DFT results

HSE predicts that a Zr-on-Si substitution paired with a Ga-on-Si substitution in alpha-quartz silica (remark: shallow levels aren't counted) has a most negative stable charge state of -1 e.

HSE gives an Y-on-Ti substitution paired with an Y-on-Ti substitution in anatase (titanium dioxide) (remark: shallow levels aren't counted) a most negative stable charge state of -2 e.

HSE predicts that a Ti-on-Hf substitution paired with a La-on-Hf substitution in HZO (space group Pc) (ordered alloy structure) (remark: shallow levels aren't counted) has a most negative stable charge state of -3 e.

HSE gives a Si-on-Hf substitution paired with a Sc-on-Hf substitution in ferroelectric orthorhombic hafnium oxide (remark: shallow levels aren't counted) a most negative stable charge state of -3 e.

HSE gives H in an interstitial position paired with H in an interstitial position in h-boron nitride (remark: shallow levels aren't counted) a most negative stable charge state of -2 e.

HSE predicts that a Zn-on-In substitution in bixbyite indium oxide (remark: shallow levels aren't counted) has a most negative stable charge state of -1 e.